DFT results

SeBrCl<sub>3</sub> in Cc / r2SCAN+rVV10 / EFG V<sub>zz</sub> (Se) -10.5 ×10²¹ V/m² / EFG asymmetry parameter η at the Se site 0.05 / EFG V<sub>zz</sub> (Br) 77.7 ×10²¹ V/m² / EFG asymmetry parameter η at the Br site 0.03 / magnitude of the Br quadrupole coupling constant 580 MHz / frequency of the uppermost Br NQR line 290 MHz
PtY<sub>4</sub>AsTe<sub>2</sub> in P2/m / r2SCAN+rVV10 / reflectance (λ = 450 nm) 35 % / reflectance (λ = 550 nm) 30 % / reflectance (λ = 633 nm) 24 % / reflectance (λ = 650 nm) 23 %
Sr<sub>3</sub>Na<sub>3</sub>AsSb<sub>2</sub> in P-62m, at p = 6 GPa / PET-OMat-S (machine-learned potential) (remark: without LO-TO splitting) / ω<sub>max</sub>(Γ) 237 cm-1
CsHP<sub>2</sub>MoO<sub>9</sub> in P2<sub>1</sub>/c / PBEsol / B<sub>0</sub> 19 GPa
strontium copper iron oxide (Sr<sub>3</sub>CuFe<sub>2</sub>O<sub>9</sub>) in P-3m1 / r2SCAN+U / average volume per atom 11.4 A^3/atom
CaNiAs in P-6m2 / r2SCAN / ħω_p (intraband, unscreened) 4.68 eV / unscreened plasma energy (minimum over polarisation directions) 2.24 eV / energy of the lowest plasmon mode 3.08 eV / onset of interband transitions 0.51 eV / width of the transparent window on the high-energy side of the plasmon 0.00 eV / localised surface plasmon Q factor (−ε<sub>1</sub>/ε<sub>2</sub>) for 633 nm light 0.28
cobalt manganese oxide (CoMn<sub>2</sub>O<sub>6</sub>) in Cmce / r2SCAN+U+rVV10 / in-plane hole effective mass m*<sub>h</sub>,∥ 2.3 m_0 / m<sub>dh</sub>* 3.1 m_0 / effective density of states in the valence band at 300 K 1.4e+20 cm^-3 / VB1–VB2 splitting in the spin channel of the VBM 0.02 eV / energy separation between the spin-up and spin-down valence-band maxima 0.11 eV
barium cerium scandium sulfide (Ba<sub>3</sub>CeScS<sub>6</sub>) in R-3c / r2SCAN+rVV10 / formation energy relative to the convex hull 0.0 meV atom⁻¹ / cohesive energy per atom 5.53 eV atom⁻¹ / density ρ 4.41 g/cm^3